V4Ru2N (Fd-3m) by GGA-PBEsol -> cell volume 1350 Å³, number of atoms in the cell 112, volume per atom 12.05 Å³
beryllium zinc sulfide Be2Zn5S7 (R3m) by r2SCAN meta-GGA -> volume of the conventional unit cell (hexagonal axes) 761.2 Å³, number of atoms in the cell 42